crystal  space group  case  functional  remark  result
GaAl3N4  P-4m2  -1% biaxial strain in the (100) plane  r2SCAN  -  strain energy per atom 3.383 meV per atom; mean biaxial stress (tension positive) -4.807 GPa
CO2-III  Cmce  +0.75% isotropic strain within the (010) plane  PBEsol+D3  -  strain energy per atom 0.095 meV per atom; mean biaxial stress (tension positive) 0.152 GPa
GaAl3BP5  R3m  +1% equibiaxial strain in (10-10), other strain components zero  PET-MAD-S 1.6 (machine-learned potential)  -  strain energy per atom 2.740 meV per atom; mean biaxial stress (tension positive) 2.226 GPa
Ga4AlSb5  Imm2  +2.25% shear strain between [001] and [010]  r2SCAN  -  strain energy per atom 1.966 meV per atom; σ_shear 0.967 GPa
Au  -  under uniaxial strain of -1.2% in the [110] direction  PBEsol  doubtful: the k-mesh, or the interpolation on it, may be too coarse  strain energy per atom -0.116 meV per atom; uniaxial stress (+ tensile, − compressive) -0.954 GPa
MgSe  P4_2/mnm  +1.6% equibiaxial strain in (100), other strain components zero  rev-vdW-DF2  -  strain energy per atom 3.031 meV per atom; mean biaxial stress (tension positive) 1.423 GPa
BaCu4As2  Cmmm  -1.2% isotropic strain within the (100) plane  PET-OMAD-S (machine-learned potential)  -  strain energy per atom 2.179 meV per atom; mean biaxial stress (tension positive) -1.671 GPa
Sr3Ca3SnS8  R-3m  under uniaxial strain of +1.5% in the [11-20] direction  PBEsol  -  strain energy per atom 1.218 meV per atom; uniaxial stress (+ tensile, − compressive) 1.016 GPa
PbSnSSe  P2/m  -0.8% biaxial strain in the (010) plane  r2SCAN+rVV10+SOC  -  strain energy per atom 1.152 meV per atom; mean biaxial stress (tension positive) -0.885 GPa
Sn2AsS  R-3m  under uniaxial strain of -3.6% in the [11-20] direction  PET-OMat-S (machine-learned potential)  -  strain energy per atom 6.281 meV per atom; uniaxial stress (+ tensile, − compressive) -2.223 GPa
Te  P3_121  [0001], [1-100] shear strain component = +1.5%  optB88-vdW  -  strain energy per atom 0.847 meV per atom; σ_shear 0.534 GPa
La4Se3SCl4  Pm  +1.2% isotropic strain within the (001) plane  PET-OMat-S (machine-learned potential)  -  strain energy per atom 2.159 meV per atom; mean biaxial stress (tension positive) 1.131 GPa
Cd3PBrI2  Pm  uniaxial [010] strain of +1.5%, laterally clamped  PBEsol  -  strain energy per atom 1.041 meV per atom; uniaxial stress (+ tensile, − compressive) 0.646 GPa
Ga2AlP3  Cm  +2% equibiaxial strain in (010), other strain components zero  PET-OMAD-S (machine-learned potential)  -  strain energy per atom 9.403 meV per atom; mean biaxial stress (tension positive) 3.576 GPa
γ-GaSe  -  [11-20], [1-100] shear strain component = +3%  rVV10  -  strain energy per atom 2.293 meV per atom; σ_shear 0.955 GPa
rhombohedral LaAlO3  R-3c  +2.4% biaxial strain in the (10-10) plane  PBEsol  -  strain energy per atom 11.88 meV per atom; mean biaxial stress (tension positive) 8.212 GPa